BaCaYBiO6 (F-43m) by GGA-PBE => unit cell volume 631.5 Å³, number of atoms in the cell 40, volume per atom 15.79 Å³
ScIn₃Bi₂O₄ (Amm2) by r²SCAN => volume of the conventional unit cell 376.9 Å³, number of formula units Z 2
InGa₃TeSe₂S (Pm) by PET-OMAD-S+D3(BJ) (machine-learned potential) => cell volume 199.2 Å³, number of atoms in the cell 8
HgGe₂Sn₂Te₅ (Imm2) by GGA-PBEsol => volume of the conventional unit cell 560.0 Å³, number of atoms in the cell 20